DFT results

Formula	Symmetry	Theory	Result
MgLa$_2$O$_4$	No. 139	PBEsol	unit cell volume (14 atoms) 186.2 Å³
In$_3$GaAl$_2$As$_5$P	No. 8	r²SCAN	unit cell volume 601.0 Å³; number of atoms in the cell 24
SrAl$_4$Te$_7$	No. 31	r2SCAN+rVV10	unit cell volume 816.2 Å³; number of formula units Z 2
Zn$_2$Ga$_3$Ge$_5$	No. 5	r²SCAN	unit cell volume 3309 Å³; number of atoms in the cell 160
berthierite (FeSb2S4)	Pnma	AM05	unit cell volume 532.6 Å³; number of formula units Z 4
MgGa$_2$SnN$_4$	No. 25	HSE06	unit cell volume 100.8 Å³; number of atoms in the cell 8; volume per atom 12.61 Å³
Al$_2$B$_5$	No. 175	r²SCAN	unit cell volume (21 atoms) 179.3 Å³; volume per atom 8.540 Å³
ScNi$_4$Cu	No. 216	TM	unit cell volume (24 atoms) 292.2 Å³
K$_2$N	No. 69	optB86b-vdW	unit cell volume (Z = 8) 949.0 Å³
zinc-blende AlSb	-	PBEsol	unit cell volume (Z = 4) 233.2 Å³
Cd$_3$Ga$_3$As$_3$SeS$_2$	No. 8	BEEF-vdW	unit cell volume (Z = 2) 620.0 Å³
NiAgZnBi$_2$	No. 1	r2SCAN+rVV10	unit cell volume (80 atoms) 1776 Å³
SrAuBi	Cmc21	PET-MAD-S 1.6 (machine-learned potential)	unit cell volume (Z = 4) 359.5 Å³
CaCeBiAuO$_6$	No. 10	PBEsol	unit cell volume (20 atoms) 283.0 Å³
YInGa$_2$N$_4$	No. 82	SCAN	unit cell volume (Z = 2) 221.7 Å³
Sc$_2$ZrIn	No. 123	mBEEF	unit cell volume 92.26 Å³; number of atoms in the cell 4
NaAlSiO$_4$	No. 82	PBEsol	unit cell volume (Z = 2) 188.4 Å³; volume per atom 13.46 Å³
ErScZr$_2$Ru$_4$	No. 123	r²SCAN	unit cell volume 138.7 Å³; number of formula units Z 1
HgZn$_3$Ga$_2$Al$_2$As$_4$S$_4$	No. 1	r²SCAN	unit cell volume (16 atoms) 350.2 Å³; volume per atom 21.89 Å³
TaTe$_5$	No. 63	r2SCAN+rVV10	unit cell volume 756.2 Å³; number of formula units Z 4
NiAs-type PtSn	-	SOGGA	unit cell volume 79.21 Å³; number of atoms in the cell 4
ZrTiAl$_2$	No. 123	rMS-RPBEl	unit cell volume 71.64 Å³; number of formula units Z 1
LiYZn$_2$Si$_2$	No. 164	r²SCAN	unit cell volume (6 atoms) 101.5 Å³; volume per atom 16.92 Å³
KMgBN$_2$	No. 119	r²SCAN	unit cell volume 184.4 Å³; number of formula units Z 2; volume per atom 18.44 Å³